Calculated properties

TlYCdCl6 [P-31c]; r2SCAN+rVV10; unit cell volume (18 atoms) 544.7 Å³
BeTiO3 (beryllium titanium oxide) [R-3c, No. 167]; r2SCAN+rVV10; cell volume (hexagonal axes) 269.4 Å³; number of atoms in the cell 30
MgGeZnSe3 [P3m1, No. 156]; r2SCANh; cell volume 122.9 Å³; number of atoms in the cell 6
intermetallic ZrFeAl4 [P4/nmm, No. 129]; r2SCAN meta-GGA; unit cell volume (Z = 2) 189.5 Å³
Ca2Sn3O8 [C2/m]; r2SCAN+rVV10; unit cell volume 356.7 Å³; number of atoms in the cell 26
Au3PS4 [Pmn2_1, No. 31]; DFT (PBE); volume of the conventional unit cell (Z = 2) 436.5 Å³
4H-GeC; DFT (PBEsol); unit cell volume (Z = 4) 94.97 Å³
intermetallic PtPd2 [Cmcm, No. 63]; r2SCAN+rVV10; conventional cell volume (Z = 4) 177.7 Å³; volume per atom 14.81 Å³
BiAlO3 (bismuth aluminum oxide) [R32, No. 155]; DFT (PBE); volume of the unit cell (hexagonal axes, 30 atoms) 376.4 Å³; volume per atom 12.55 Å³
CaRhSn2 [P21/m]; HSE06 hybrid DFT; unit cell volume (Z = 2) 176.1 Å³
Zn3As2 (zinc arsenide) [P4_2/nmc, No. 137]; DFT (PBE); volume of the unit cell (Z = 8) 845.8 Å³; volume per atom 21.14 Å³
PaNiSb2 [P4/nmm]; r2SCAN meta-GGA; cell volume (Z = 2) 173.8 Å³; volume per atom 21.72 Å³
Ga3NPAs [P3m1, No. 156]; DFT (PBEsol); unit cell volume (6 atoms) 107.4 Å³
intermetallic Sr2PdGa [R3m, No. 160]; r2SCAN+rVV10; cell volume V (hexagonal axes) 399.5 Å³; number of atoms in the cell 12; volume per atom 33.29 Å³
intermetallic Pt2Ni3Sn4 [P3m1, No. 156]; HSE06 hybrid DFT; volume of the unit cell (Z = 1) 155.9 Å³; volume per atom 17.32 Å³
YbIn2Sb2 (ytterbium indium antimonide) [P-3m1, No. 164]; HSE06 hybrid DFT; cell volume V 157.8 Å³; number of atoms in the cell 5; volume per atom 31.56 Å³